DFT results

r2SCAN, harmonic, at constant volume gives orthorhombic Ge<sub>3</sub>NiY (space group Cmmm, no. 65) a lattice specific heat at 298 K in the harmonic approximation (r2SCAN) of 117.0 J/(mol K).
r2SCAN, harmonic, at constant volume gives cubic Mg<sub>2</sub>Y (space group Fd-3m, no. 227) a lattice specific heat at 298 K in the harmonic approximation (r2SCAN) of 70.5 J/(mol K).
r2SCAN, harmonic, at constant volume gives Ni2Ge (space group P-62m) a lattice specific heat at 298 K in the harmonic approximation (r2SCAN) of 69.6 J/(mol K).
r2SCAN+rVV10, harmonic, at constant volume gives hexagonal Li<sub>3</sub>Sn<sub>4</sub>Zn<sub>2</sub> (space group P6<sub>3</sub>/mmc, no. 194) a lattice specific heat at 298 K in the harmonic approximation (r2SCAN) of 211.5 J/(mol K).